DFT results

Task: estimate the DFT-r2SCAN result for the 121Sb Mössbauer spectrum of LiSbSeS [Cc].
Answer: δ(Sb) relative to InSb -5.02 mm/s, quadrupolar coupling constant at the Sb nucleus 10.36 mm/s, electric field gradient Vzz at Sb -23.6 ×10²¹ V/m² and Sb-site field-gradient asymmetry parameter 0.13

Q: What does DFT-r2SCAN give for the 121Sb Mössbauer parameters of Mn6SbO12 [R-3]?
A: The δ(Sb) relative to InSb is 7.87 mm/s, the quadrupolar coupling constant at the Sb nucleus is -0.89 mm/s, the electric field gradient Vzz at Sb is 2.03 ×10²¹ V/m² and the Sb-site field-gradient asymmetry parameter is 0.00.

Q: What does r2SCAN+rVV10 give for the 121Sb Mössbauer parameters of chalcopyrite-type zinc tin antimonide?
A: The δ(Sb) relative to InSb is 0.06 mm/s, the quadrupolar coupling constant at the Sb nucleus is 11.43 mm/s, the electric field gradient Vzz at Sb is -26.1 ×10²¹ V/m² and the Sb-site field-gradient asymmetry parameter is 0.60.

Task: estimate the DFT-r2SCAN result for the 121Sb Mössbauer parameters of Ag2CuSb [P4/mmm].
Answer: δ(Sb) relative to InSb -0.86 mm/s, quadrupolar coupling constant at the Sb nucleus -1.58 mm/s, electric field gradient Vzz at Sb 3.60 ×10²¹ V/m² and Sb-site field-gradient asymmetry parameter 0.00

Q: What does DFT-r2SCAN give for the 121Sb Mössbauer parameters of Hf3Pd3Sb4 [I-43d]?
A: The δ(Sb) relative to InSb is 1.23 mm/s, the quadrupolar coupling constant at the Sb nucleus is 5.40 mm/s, the electric field gradient Vzz at Sb is -12.3 ×10²¹ V/m² and the Sb-site field-gradient asymmetry parameter is 0.00.

Q: What does DFT-r2SCAN give for the 121Sb Mössbauer spectrum of Ba2Ni3Fe8Sb2O22 [C2/m]?
A: The δ(Sb) relative to InSb is 7.44 mm/s, the quadrupolar coupling constant at the Sb nucleus is -1.20 mm/s, the electric field gradient Vzz at Sb is 2.73 ×10²¹ V/m² and the Sb-site field-gradient asymmetry parameter is 0.52.

Task: estimate the DFT-r2SCAN result for the 121Sb Mössbauer parameters of BiInSbO6 [P4_2nm].
Answer: δ(Sb) relative to InSb 7.54 mm/s, quadrupolar coupling constant at the Sb nucleus -2.27 mm/s, electric field gradient Vzz at Sb 5.18 ×10²¹ V/m² and Sb-site field-gradient asymmetry parameter 0.68

Q: What does r2SCAN+rVV10 give for the 121Sb Mössbauer parameters of Sr2GeSbTe5 [Cmc2_1]?
A: The δ(Sb) relative to InSb is -6.56 mm/s, the quadrupolar coupling constant at the Sb nucleus is 3.18 mm/s, the electric field gradient Vzz at Sb is -7.25 ×10²¹ V/m² and the Sb-site field-gradient asymmetry parameter is 0.32.

Q: What does r2SCAN+rVV10 give for the 121Sb Mössbauer parameters of Ba2Mg2Bi2Sb [C2/m]?
A: The δ(Sb) relative to InSb is 1.06 mm/s, the quadrupolar coupling constant at the Sb nucleus is -5.87 mm/s, the electric field gradient Vzz at Sb is 13.4 ×10²¹ V/m² and the Sb-site field-gradient asymmetry parameter is 0.06.

Task: estimate the DFT-r2SCAN result for the 121Sb Mössbauer parameters of Pd4TlSb2As [Imm2].
Answer: δ(Sb) relative to InSb -0.43 mm/s, quadrupolar coupling constant at the Sb nucleus -1.61 mm/s, electric field gradient Vzz at Sb 3.66 ×10²¹ V/m² and Sb-site field-gradient asymmetry parameter 0.49

Q: What does r2SCAN+rVV10 give for the 121Sb Mössbauer parameters of cerium antimonide (CeSb) [P4/mmm]?
A: The δ(Sb) relative to InSb is 0.44 mm/s, the quadrupolar coupling constant at the Sb nucleus is -8.82 mm/s and the electric field gradient Vzz at Sb is 20.1 ×10²¹ V/m².

Q: What does r2SCAN+rVV10 give for the 121Sb Mössbauer parameters of KTl3Sb2Se6 [C2/m]?
A: The δ(Sb) relative to InSb is -6.21 mm/s, the quadrupolar coupling constant at the Sb nucleus is 5.11 mm/s, the electric field gradient Vzz at Sb is -11.7 ×10²¹ V/m² and the Sb-site field-gradient asymmetry parameter is 0.07.

Q: What does r2SCAN+rVV10 give for the 121Sb Mössbauer spectrum of K5CuSb2 [R-3m]?
A: The δ(Sb) relative to InSb is 1.22 mm/s, the quadrupolar coupling constant at the Sb nucleus is -0.34 mm/s, the electric field gradient Vzz at Sb is 0.77 ×10²¹ V/m² and the Sb-site field-gradient asymmetry parameter is 0.00.

Task: estimate the DFT-r2SCAN result for the 121Sb Mössbauer spectrum of NaSbTeO6 [P-31c].
Answer: δ(Sb) relative to InSb 7.86 mm/s, quadrupolar coupling constant at the Sb nucleus -2.64 mm/s, electric field gradient Vzz at Sb 6.01 ×10²¹ V/m² and Sb-site field-gradient asymmetry parameter 0.00

Q: What does r2SCAN+rVV10 give for the 121Sb Mössbauer spectrum of BiSbSe3 [Pnma]?
A: The δ(Sb) relative to InSb is -6.42 mm/s, the quadrupolar coupling constant at the Sb nucleus is 5.97 mm/s, the electric field gradient Vzz at Sb is -13.6 ×10²¹ V/m² and the Sb-site field-gradient asymmetry parameter is 0.13.

Q: What does DFT-r2SCAN give for the 121Sb Mössbauer parameters of K3Hg2SbO6 [C2/m]?
A: The δ(Sb) relative to InSb is 6.83 mm/s, the quadrupolar coupling constant at the Sb nucleus is 8.89 mm/s, the electric field gradient Vzz at Sb is -20.3 ×10²¹ V/m² and the Sb-site field-gradient asymmetry parameter is 0.03.